Simulation summary

When Ba₂Zn₃Al (Cm, No. 8) is calculated with DFT-r2SCAN, the energy above hull (E_hull) is 30 meV/atom, the cohesive energy (E_coh) is 2.24 eV atom⁻¹, the electronic density of states at the Fermi level N(EF) is 0.69 per eV per atom, the Sommerfeld constant without mass enhancement is 9.78 mJ/(mol K²) and the mass density is 5.01 g/cc. When In₂SiSeS₂ (P1̄, No. 2) is calculated with r2SCAN+rVV10, the heat capacity at constant volume (50 K) is 67.2 J/(mol K), the heat capacity at constant volume (100 K) is 97.8 J/(mol K), the heat capacity at constant volume (200 K) is 124.8 J/(mol K), the heat capacity at constant volume (298 K) is 136.2 J/(mol K), the heat capacity at constant volume (600 K) is 145.8 J/(mol K) and the heat capacity at constant volume (1000 K) is 148.2 J/(mol K). When Ca₅Rh₂ (C2/m, No. 12) is calculated with DFT-r2SCAN, the energy above hull (E_hull) is 46 meV/atom, the cohesive energy (E_coh) is 3.33 eV atom⁻¹, the electronic density of states at the Fermi level N(EF) is 0.61 per eV per atom, the Sommerfeld constant without mass enhancement is 10.08 mJ/(mol K²) and the mass density is 3.35 g/cc. When Zr₂TiPt (P4/mmm, No. 123) (at the lattice parameters of Zr₂TiNi) is calculated with PBEsol+DMFT, the electronic heat capacity coefficient is 9.936 mJ/(mol K²).